DFT results

[DFT-r2SCAN] tetragonal La5Si2Sb [I4/mcm]: modulus of elasticity in shear = 24.9 GPa, Young's modulus E = 64.4 GPa, Poisson's ratio = 0.29, crystal density = 5.99 g/cm^3, incompressibility K = 50.1 GPa, universal elastic anisotropy index = 0.35
[DFT-r2SCAN] tetragonal Ti4Fe3Rh [P4/mmm]: modulus of elasticity in shear = 80 GPa
[DFT-r2SCAN] orthorhombic LaNiGeSi [Cmcm]: modulus of elasticity in shear = 65.0 GPa, Young's modulus E = 162 GPa, Poisson's ratio = 0.25, crystal density = 6.67 g/cm^3, incompressibility K = 107 GPa, universal elastic anisotropy index = 0.15
[DFT-r2SCAN] tetragonal LaGa4 [I4/mmm]: modulus of elasticity in shear = 21.4 GPa, Young's modulus E = 58.4 GPa, Poisson's ratio = 0.37, crystal density = 6.78 g/cm^3, incompressibility K = 72.2 GPa, universal elastic anisotropy index = 14